Task: estimate the GGA-PBEsol result for MgBePb2P4 (I-4, #82).
Answer: unit cell volume 370.7 Å³, number of formula units Z 2 and volume per atom 23.17 Å³

Task: estimate the GGA-PBE result for silver sulfide iodide (R3, #146).
Answer: unit cell volume (hexagonal axes, 15 atoms) 361.4 Å³

Q: What does r2SCAN meta-GGA give for La3Si5 (P-62c, #190)?
A: The unit cell volume (16 atoms) is 377.3 Å³ and the volume per atom is 23.58 Å³.

Task: estimate the PET-OMAD-S (machine-learned potential) result for Sc2Se3 (R-3).
Answer: unit cell volume (hexagonal axes) 713.3 Å³ and number of atoms in the cell 30

Task: estimate the HISS+SOC result for stannite Cu2HgSiTe4 (I-42m, #121).
Answer: unit cell volume (16 atoms) 444.9 Å³

Task: estimate the GGA-PBEsol result for Sc2Hf2BiAs (Imma).
Answer: unit cell volume 512.1 Å³, number of formula units Z 4 and volume per atom 21.34 Å³

Q: What does GGA-PBEsol give for Hf2Pd (I4/mmm, #139)?
A: The unit cell volume is 112.6 Å³ and the number of formula units Z is 2.

Task: estimate the r2SCAN+D4 result for wurtzite lithium chloride.
Answer: unit cell volume 80.69 Å³ and number of atoms in the cell 4

Q: What does r2SCAN meta-GGA give for Ba4YbRu3O12 (Cm, #8)?
A: The unit cell volume (40 atoms) is 575.6 Å³ and the volume per atom is 14.39 Å³.

Task: estimate the r2SCAN meta-GGA result for TiCu5Au6 (Immm, #71).
Answer: unit cell volume 357.4 Å³, number of atoms in the cell 24 and volume per atom 14.89 Å³

Task: estimate the MACE-MPA-0 (machine-learned potential) result for YGaAl2O6 (R32).
Answer: unit cell volume (hexagonal axes, Z = 3) 301.4 Å³ and volume per atom 10.05 Å³

Q: What does r2SCAN+rVV10 give for Sc5Co4Pd (P4/mmm) (remark: doubtful: the cells may be in different spin or electronic states, so their differences needn't come from the stated change)?
A: The unit cell volume (10 atoms) is 153.0 Å³ and the volume per atom is 15.30 Å³.

Q: What does rev-vdW-DF2 give for thiourea (P4/nmm, #129)?
A: The unit cell volume (16 atoms) is 178.2 Å³.

Task: estimate the r2SCAN meta-GGA result for MoCr (Imma, #74).
Answer: unit cell volume (Z = 4) 112.7 Å³ and volume per atom 14.09 Å³

Q: What does r2SCAN meta-GGA give for NiCo2S6 (Pbca)?
A: The unit cell volume is 521.6 Å³ and the number of formula units Z is 4.

Q: What does PET-OMat-S (machine-learned potential) give for BaFe2Si2 (I4/mmm, #139)?
A: The unit cell volume (Z = 2) is 193.8 Å³.

Task: estimate the vdW-DF3-opt2 result for cubic lead fluoride.
Answer: unit cell volume 209.3 Å³, number of formula units Z 4 and volume per atom 17.44 Å³

Task: estimate the SCAN result for Ti4TaGe5 (P4/mmm, #123).
Answer: unit cell volume 157.0 Å³ and number of atoms in the cell 10

Q: What does r2SCAN meta-GGA give for W2Ge3C5 (I-4m2, #119)?
A: The unit cell volume is 248.5 Å³ and the number of atoms in the cell is 20.

Q: What does r2SCAN+SOC give for NbW2Mo3 (Amm2, #38)?
A: The unit cell volume (12 atoms) is 192.8 Å³.

Task: estimate the PET-OMAD-S (machine-learned potential) result for Sr5Bi3 (P63/mcm).
Answer: unit cell volume 595.2 Å³, number of atoms in the cell 16 and volume per atom 37.20 Å³

Task: estimate the r2SCAN meta-GGA result for Fe3AlSiGe (P4/nmm, #129).
Answer: unit cell volume 132.0 Å³ and number of formula units Z 2

Q: What does GFN1-xTB (tight binding) give for B1 aluminum arsenide?
A: The unit cell volume (8 atoms) is 132.6 Å³.

Task: estimate the r2SCAN meta-GGA result for Ba3W2O9 (R-3m, #166).
Answer: unit cell volume (hexagonal axes, 42 atoms) 596.8 Å³ and volume per atom 14.21 Å³